r2SCAN predicts that ordered Ba₀.₂₅Sr₀.₇₅O [No. 65] has a mean αL (100 K) of 8.3 10⁻⁶/K, a mean αL (200 K) of 12.3 10⁻⁶/K, a mean αL (300 K) of 13.5 10⁻⁶/K, a mean αL (400 K) of 13.9 10⁻⁶/K, a mean αL (500 K) of 14.2 10⁻⁶/K and a mean αL (700 K) of 14.4 10⁻⁶/K.

r2SCAN gives chalcopyrite CdSiAs2 [I-42d] a mean αL (1000 K) of 6.7 10⁻⁶/K and a mean αL (1300 K) of 6.8 10⁻⁶/K.